Calculated properties

Formula	Space group	System	Theory	Result
YCu5Ga2	Immm	-	DFT-r2SCAN	CIELAB lightness L* 85; a* 3; CIELAB b* 18; C* 19
orthorhombic LaFe2SiN	Cmcm	-	DFT-r2SCAN	logarithmic volume derivative of the magnetic moment 0.83; bulk modulus under hydrostatic loading 131 GPa
La2Al2O2Se3S	Pmc21	-	HISS	transverse wave speed cT in a polycrystalline solid 2.855 km/s; θD from elastic constants 352.2 K
tetragonal CrFe2GaC	P4/mmm	-	DFT-r2SCAN	optical dielectric constant (real part, 633 nm) 3.7; ε″(633 nm) 19
TlBa2AcF8	I-4m2	-	DFT-r2SCAN	formation energy from the elements -3.90 eV atom⁻¹
rhombohedral Y3ScO6	R-3	Zr(Sc) center, Wyckoff position 3b at (0, 0, 0.5)	r2SCAN with HSE06 band edges	zero-phonon transition energy for hole capture by the q = 0 defect 5.24 eV; reorganization energy for hole capture by the q = 0 defect 1.46 eV; mean phonon energy Eph for capture of a hole by the 0 charge state 52 meV; lower-bound estimate of the Huang–Rhys parameter S for hole trapping in charge state 0 28.3; luminescence band maximum for radiative capture of a hole by the defect with charge 0 3.78 eV
orthorhombic Sr2Sn	Pnma	(210) face	r2SCAN+rVV10	surface energy γ 0.72 J/m2
orthorhombic LiTlBr2	Cmcm	-	DFT-PBEsol	formation energy from the elements -1.26 eV atom⁻¹
Bi2PdO4	I4cm	-	DFT-r2SCAN	O NQCC (absolute value) 4.43 MHz; highest-frequency O NQR line 1.31 MHz
tetragonal LaBi2Cu2O4Se2	I4/mmm	-	r2SCAN+rVV10	Bi NQCC (absolute value) 203 MHz; highest-frequency Bi NQR line 33.9 MHz; Vzz at the Cu nucleus 2.61 ×10²¹ V/m²; asymmetry parameter of the electric field gradient at Cu 0.00; Cu NQCC (absolute value) 13.9 MHz; highest-frequency Cu NQR line 6.94 MHz
tetragonal Y4Au3Zn	P4/mmm	(110) face, 12.6 Å slab	vdW-DF-cx	N(E) within ~0.2 eV of EF 0.763 states/eV per atom
tetragonal Ba2Au5Ga	I4mm	-	DFT-r2SCAN	average Bader volume of Ba 27.1 Å^3; average Bader volume of Au 29.3 Å^3; average Bader volume of Ga 15.9 Å^3